Q: What does r2SCAN with HSE06 band edges give for a substitutional Ni impurity at the Zn site (Ni_Zn) in Zn3GaAlSe6 (R3, #146) (in the growth limit that most favours this defect)?
A: The formation energy (charge +1, Fermi level at VBM) is 0.15 eV, the formation energy (charge 0, Fermi level at VBM) is 0.43 eV, the formation energy (charge -1, Fermi level at VBM) is 2.25 eV and the formation energy (charge -2, Fermi level at VBM) is 5.29 eV.

Q: What does DFT-HSE06 give for MgZn4Se5(10-10) surface (P3m1, #156) (terminated by Mg2Zn3Se5 over Zn5Se5, from the bulk band edges)?
A: The CBM depth below vacuum is 3.7 eV.